DFT results

At the r2SCAN level, Sc4CoRhCu2 (R-3m) shows an E_hull of 22 meV atom⁻¹, a cohesive energy E_c of 4.72 eV atom⁻¹, a density of states at the Fermi level of 0.60 per eV per atom, a band-structure Sommerfeld coefficient γ_band of 11.36 mJ/(mol K²) and a crystal density of 5.88 g/cm³.
According to r2SCAN+rVV10, amorphous C:H (31 at.% H, 1.988 g/cc) (remark: a learned potential made the glass) has a lattice vibrational entropy at 300 K of 0.643 k_B per atom and a vibrational zero-point energy of 212 meV atom⁻¹.
At the r2SCAN level, B2Fe2Ta (P2_1/m) shows an E_hull of 145 meV atom⁻¹, a cohesive energy E_c of 6.29 eV atom⁻¹, a density of states at the Fermi level of 0.47 per eV per atom, a band-structure Sommerfeld coefficient γ_band of 5.50 mJ/(mol K²), a crystal density of 10.52 g/cm³ and an E_form (SOC) of -0.354 eV atom⁻¹.
According to r2SCAN, CrNi7 (P-6m2) has an E_hull of 58 meV atom⁻¹, a cohesive energy E_c of 4.45 eV atom⁻¹, a density of states at the Fermi level of 1.33 per eV per atom, a band-structure Sommerfeld coefficient γ_band of 25.12 mJ/(mol K²) and a crystal density of 8.85 g/cm³.
At the r2SCAN level, AgCKO3 (Ibca) shows a vibrational entropy at 50 K of 18.6 J/(mol K), a vibrational entropy at 100 K of 52.8 J/(mol K), a vibrational entropy at 200 K of 108.0 J/(mol K), a vibrational entropy at 298 K of 147.0 J/(mol K), a vibrational entropy at 600 K of 229.2 J/(mol K) and a vibrational entropy at 1000 K of 298.2 J/(mol K).
At the r2SCAN+rVV10 level, Nb2Se2TaTe4 (P3m1) shows an E_hull of 40 meV atom⁻¹, a cohesive energy E_c of 4.78 eV atom⁻¹, a density of states at the Fermi level of 0.36 per eV per atom, a band-structure Sommerfeld coefficient γ_band of 7.56 mJ/(mol K²), a crystal density of 7.18 g/cm³ and an E_form (SOC) of -0.633 eV atom⁻¹.
At the r2SCAN level, Ca11Pd4In9 (Cmmm) shows an E_hull of 26 meV atom⁻¹, a cohesive energy E_c of 3.17 eV atom⁻¹, a density of states at the Fermi level of 0.57 per eV per atom, a band-structure Sommerfeld coefficient γ_band of 32.2 mJ/(mol K²) and a crystal density of 5.10 g/cm³.
According to PBEsol+DMFT, a (010) film of Mn5Fe (about 11 Å thick, with V for the outermost Mn) has an electronic heat capacity coefficient of 36.966 mJ/(mol K²).